compound & space group & functional & result \\
\hline
ZnRh5Fe4 & P4/mmm & r²SCAN & conventional cell volume 133.9 Å³; number of atoms in the cell 10; volume per atom 13.39 Å³ \\
Fe7Ga3 & C2/m & MACE-MPA-0 (machine-learned potential) & conventional cell volume 247.9 Å³; number of atoms in the cell 20; volume per atom 12.39 Å³ \\
Be2Rh7Th3 & R-3m & r²SCAN & conventional cell volume (hexagonal axes, 36 atoms) 596.5 Å³ \\
AlCuAg2 & P4mm & GGA-PBEsol & conventional cell volume (Z = 1) 59.25 Å³ \\
MoV2B2 & P4/mbm & r²SCAN & conventional cell volume (Z = 2) 103.5 Å³ \\
RuCuAl2 & Fm-3m & GGA-PBEsol & conventional cell volume 207.8 Å³; number of atoms in the cell 16 \\
AcOH & R-3m & MACE-MPA-0 (machine-learned potential) & conventional cell volume (hexagonal axes, Z = 6) 328.4 Å³ \\
NiLa2O4 & Fmmm & GGA-PBEsol & conventional cell volume (Z = 4) 363.3 Å³ \\
dicopper selenide (Cu2Se) & Pn-3m & LDA & conventional cell volume (6 atoms) 134.2 Å³ \\
NKN (KNaNb2O6) & R3m & SevenNet-l3i5 (machine-learned potential) & conventional cell volume (hexagonal axes, 30 atoms) 400.9 Å³ \\
Pb2TeS & P4/mmm & GGA-PBE & conventional cell volume 127.7 Å³; number of atoms in the cell 4; volume per atom 31.93 Å³ \\
indium antimony telluride (In3SbTe2) & P-3m1 & r²SCAN+rVV10 & conventional cell volume 173.0 Å³; number of atoms in the cell 6 \\
BiEuCa2Na3Sb2 & Amm2 & r²SCAN+rVV10 & conventional cell volume (Z = 2) 530.3 Å³ \\
HgMgO2 & C2/c & AM05 & conventional cell volume 208.1 Å³; number of atoms in the cell 16 \\
Ga2InScO6 & Cm & GGA-PBEsol & conventional cell volume 241.6 Å³; number of formula units Z 2 \\
Cu2Ta3 & I4/mmm & r²SCAN+SOC & conventional cell volume 155.5 Å³; number of atoms in the cell 10; volume per atom 15.55 Å³ \\
WK2Br6 & I4/m & r²SCAN+rVV10 & conventional cell volume (Z = 2) 546.3 Å³ \\
Cd2ZnSeS2 & Cmc21 & mBEEF & conventional cell volume (24 atoms) 596.8 Å³ \\
SnSSe & F-43m & GGA-PBEsol & conventional cell volume (48 atoms) 1192 Å³ \\
CdNi4Y & F-43m & r²SCAN & conventional cell volume 338.6 Å³; number of atoms in the cell 24; volume per atom 14.11 Å³ \\
Ta2TiFe3Co3Si3 & Imm2 & PET-OMat-S (machine-learned potential) & conventional cell volume 296.4 Å³; number of formula units Z 2 \\
B3AlNSb3 & R3m & HSE06 & conventional cell volume (hexagonal axes, Z = 3) 406.1 Å³ \\
Lu2B4O12C2 & P-1 & r²SCAN & conventional cell volume (Z = 1) 235.2 Å³ \\
MgCoTi2O6 & R3 & rigid-ion Morse (force field) & conventional cell volume (hexagonal axes) 317.5 Å³; number of formula units Z 3 \\